Simulation summary

Q: What does r²SCAN give for hexagonal yttrium manganese aluminum sulfide Y3MnAlS7 (P63)?
A: The average phonon frequency of the Y atoms is 133 cm^-1, the average phonon frequency of the Mn atoms is 150 cm^-1, the average phonon frequency of the Al atoms is 340 cm^-1 and the average phonon frequency of the S atoms is 240 cm^-1.